Calculated properties

Calculations on a (31-3)-oriented Mg₅In₅Ga₂ surface in #12 (terminated by Mg₅In₅Ga₂ over Mg₅In₅Ga₂) with r2SCAN meta-GGA yield a tensile surface stress averaged over directions of 1.2 N/m. Calculations on ordered Rb₁.₅K₀.₅MnCl₄ in #164 with r2SCAN+U+rVV10 yield a Curie Weiss temperature of -3.1 K.